Computed values

## AuPdMgBa [R3m]
r2SCAN results
reflectance (450 nm): 45 %
reflectance (550 nm): 56 %
reflectance (633 nm): 58 %
reflectance (650 nm): 58 %

## Ir4BaB4 [P4_2/n]
r2SCAN results
reflectance (450 nm): 45 %
reflectance (550 nm): 47 %
reflectance (633 nm): 46 %
reflectance (650 nm): 46 %

## PtTa2Se2S4 [C2/m]
r2SCAN+rVV10 results
reflectance (450 nm): 34 %
reflectance (550 nm): 32 %
reflectance (633 nm): 30 %
reflectance (650 nm): 30 %

## ZnAgCu [P4/nmm]
r2SCAN results
reflectance (450 nm): 52 %
reflectance (550 nm): 91 %
reflectance (633 nm): 94 %
reflectance (650 nm): 94 %

## Pt3IrSc2Si4 [P-4m2]
r2SCAN results
reflectance (450 nm): 47 %
reflectance (550 nm): 47 %
reflectance (633 nm): 46 %
reflectance (650 nm): 46 %

## PtTi2HfN [P4/mmm]
r2SCAN results
reflectance (450 nm): 47 %
reflectance (550 nm): 48 %
reflectance (633 nm): 50 %
reflectance (650 nm): 51 %

## GaPt3La4 [Pmm2]
r2SCAN results
reflectance (450 nm): 44 %
reflectance (550 nm): 44 %
reflectance (633 nm): 46 %
reflectance (650 nm): 48 %

## CoFeW [Imma]
r2SCAN results
reflectance (450 nm): 56 %
reflectance (550 nm): 58 %
reflectance (633 nm): 56 %
reflectance (650 nm): 56 %

## InRuLa3 [P6_3/mmc]
r2SCAN results
reflectance (450 nm): 48 %
reflectance (550 nm): 49 %
reflectance (633 nm): 56 %
reflectance (650 nm): 58 %

## PdRhSb [P4/nmm]
r2SCAN results
reflectance (450 nm): 51 %
reflectance (550 nm): 59 %
reflectance (633 nm): 62 %
reflectance (650 nm): 62 %

## Pd8P2S [C2/m]
r2SCAN results
reflectance (450 nm): 47 %
reflectance (550 nm): 47 %
reflectance (633 nm): 51 %
reflectance (650 nm): 52 %

## In4Ru [Im-3m]
r2SCAN results
reflectance (450 nm): 56 %
reflectance (550 nm): 56 %
reflectance (633 nm): 50 %
reflectance (650 nm): 48 %

## Ba3Au2Zn3 [Cmcm]
r2SCAN results
reflectance (450 nm): 51 %
reflectance (550 nm): 61 %
reflectance (633 nm): 65 %
reflectance (650 nm): 66 %

## AlZnAg2 [Imm2]
r2SCAN results
reflectance (450 nm): 66 %
reflectance (550 nm): 66 %
reflectance (633 nm): 67 %
reflectance (650 nm): 67 %

## LaAg4Al8 [I4/mmm]
r2SCAN results
reflectance (450 nm): 67 %
reflectance (550 nm): 66 %
reflectance (633 nm): 66 %
reflectance (650 nm): 66 %

## Sc6SiS5 [C2/m]
r2SCAN results
reflectance (450 nm): 31 %
reflectance (550 nm): 28 %
reflectance (633 nm): 19 %
reflectance (650 nm): 18 %

## Zn4La3Si4 [Immm]
r2SCAN results
reflectance (450 nm): 51 %
reflectance (550 nm): 50 %
reflectance (633 nm): 48 %
reflectance (650 nm): 48 %

## Ta3Cr [Immm]
r2SCAN results
reflectance (450 nm): 56 %
reflectance (550 nm): 53 %
reflectance (633 nm): 54 %
reflectance (650 nm): 55 %

## CaIrSi2 [Cmcm]
r2SCAN results
reflectance (450 nm): 39 %
reflectance (550 nm): 40 %
reflectance (633 nm): 51 %
reflectance (650 nm): 53 %

## Al4Pd3NiY2 [P-4m2]
r2SCAN results
reflectance (450 nm): 45 %
reflectance (550 nm): 60 %
reflectance (633 nm): 65 %
reflectance (650 nm): 67 %

## RhNiCo2 [I-4m2]
r2SCAN results
reflectance (450 nm): 66 %
reflectance (550 nm): 65 %
reflectance (633 nm): 65 %
reflectance (650 nm): 65 %

## La5Pd5Ag2 [C2/m]
r2SCAN results
reflectance (450 nm): 41 %
reflectance (550 nm): 46 %
reflectance (633 nm): 50 %
reflectance (650 nm): 51 %

## Al3Ni2Sr [Cmcm]
r2SCAN results
reflectance (450 nm): 45 %
reflectance (550 nm): 46 %
reflectance (633 nm): 47 %
reflectance (650 nm): 46 %

## Zn2Ni3Nb [P4/mmm]
r2SCAN results
reflectance (450 nm): 50 %
reflectance (550 nm): 55 %
reflectance (633 nm): 63 %
reflectance (650 nm): 64 %